Computed values

* Pd4BiAs (space group P21/m): DFT (r2SCAN) volume of the conventional unit cell (Z = 2) 208.6 Å³, volume per atom 17.38 Å³
* TaNb2AsP2 (space group Imm2): r2SCAN0 unit-cell volume 386.6 Å³, number of formula units Z 4
* Ga2Ge2O7 (space group C2/c): hybrid DFT (HSE06) cell volume V (44 atoms) 535.0 Å³, volume per atom 12.16 Å³
* Ni2RhCu3Be4 (space group P4/mmm): DFT (r2SCAN) unit cell volume (10 atoms) 98.50 Å³
* nickel (Ni) (space group Fm-3m): SCAN unit cell volume 41.32 Å³, number of atoms in the cell 4
* LiLuSi2O6 (space group R-3): DFT-PBEsol cell volume V (hexagonal axes, Z = 3) 310.5 Å³
* cubic lithium zinc antimonide: hybrid DFT (HSE06) unit cell volume 257.8 Å³, number of formula units Z 4, volume per atom 21.48 Å³
* TaTiSi2 (space group Amm2): PET-MAD-S 1.6 (machine-learned potential) volume of the unit cell (Z = 2) 118.4 Å³
* Mg12Zn6Ga (space group R-3): DFT (r2SCAN) volume of the conventional unit cell (hexagonal axes) 1070 Å³, number of formula units Z 3, volume per atom 18.77 Å³
* C12H12AgNO3S (space group P21): r2SCAN+rVV10 volume of the conventional unit cell 583.2 Å³, number of atoms in the cell 60
* zinc-blende aluminum phosphide (space group F-43m): GFN1-xTB (tight binding) cell volume (Z = 4) 172.0 Å³, volume per atom 21.50 Å³
* Ta7VC4 (space group Pm): hybrid DFT (HSE06) unit cell volume 160.3 Å³, number of atoms in the cell 12